Simulation summary

| Formula | Space group | Method | DOS at the Fermi level (SOC included) [per eV per atom] |
|---|---|---|---|
| Ta3W2Mo4 | P-3m1 | DFT (r2SCAN) | 0.41 |